LiCoF4 [Cmmm] by PET-OMat, Reuss's bound at 300 K, on a structure that the potential relaxed and DFT didn't → Reuss-averaged bulk modulus B_R at 300 K (ML potential) 38.2 GPa